DFT results

Task: estimate the HSE06+SOC result for holes in CsAs4F13 (I-4) (remark: The holes are so heavy that they may hop rather than move in bands, which the calculation assumes).
Answer: highest power factor over relaxation time (300 K) 6.7 ×10¹⁰ W/(m K² s), highest power factor over relaxation time (600 K) 8.7 ×10¹⁰ W/(m K² s) and highest power factor over relaxation time (900 K) 10 ×10¹⁰ W/(m K² s)

Q: What does r²SCAN+SOC give for holes in trisodium hexachlororhodate (P-31c) (remark: The holes are so heavy that they may hop rather than move in bands, which the calculation assumes)?
A: The highest power factor over relaxation time (300 K) is 3.8 ×10¹⁰ W/(m K² s), the highest power factor over relaxation time (600 K) is 3.2 ×10¹⁰ W/(m K² s) and the highest power factor over relaxation time (900 K) is 3.3 ×10¹⁰ W/(m K² s).

Q: What does r²SCAN+SOC give for electrons in InAsSe3 (C2/m) (remark: The undoped crystal's own electrons and holes change the coefficient by 10 μV/K or more up to 10¹⁹ per cm³ at 600 K and up to 10¹⁹ at 900 K, and the second set's often at heavier doping and lower temperature too. Those values hang on the gap, and on giving electrons and holes the same relaxation time. r2SCAN usually makes a gap too narrow. HSE06 gives these bands a gap of 0.87 eV)?
A: The highest power factor over relaxation time (300 K) is 6.8 ×10¹⁰ W/(m K² s).

Task: estimate the HSE06+SOC result for electrons in Ag2AuAsS4 (I-4).
Answer: highest power factor over relaxation time (with a coefficient of at least 100 microvolt per K, 900 K) 7.4 ×10¹⁰ W/(m K² s)